DFT results

La3NiPd (P21/m) was studied in r²SCAN, where its average Bader volume of La equals 27.6 Å³, its average Bader volume of Ni equals 21.2 Å³ and its average Bader volume of Pd equals 31.7 Å³.
Within r²SCAN, L12 LaSn3 (Pm-3m) is found to have a 5d orbital population per La atom (occupied states) of 2.4, a mean energy of the filled lanthanum 5d states measured from the Fermi level of -2.95 eV, a 4f orbital population per La atom (occupied states) of 0.2, a mean energy of the filled lanthanum 4f states measured from the Fermi level of -1.16 eV, a 5s orbital population per Sn atom (occupied states) of 1.5 and a mean energy of the filled tin 5s states measured from the Fermi level of -7.06 eV.
Within r²SCAN, the (100) surface of Zn2BeTe3 (Cmc21) is found to have a valence band maximum below the vacuum level of 5.45 eV.
Co1 Y2 Zn2 (Immm) (at 15 GPa) was studied in PBEsol+DMFT, where its largest lasting magnetic moment of any d shell in the paramagnetic regime equals 0.102 μB, its largest instantaneous d-shell magnetic moment equals 1.381 μB and its quasiparticle mass enhancement factor m*/m_b equals 1.100.